Calculated properties

With r2SCAN, harmonic, we obtain for CuGeAsS in R3m a ratio of the lowest phonon gap's upper edge to its lower (1 if there is no gap) by r2SCAN of 1.2, a zero-point energy by r2SCAN of 35.6 meV per atom and a vibrational entropy at 298 K by r2SCAN of 127.6 J/(mol K). With r2SCAN, harmonic, at constant volume, we obtain for NbTaCa2O4F2 in Pma2 a harmonic heat capacity at 298 K by r2SCAN of 197 J/(mol K).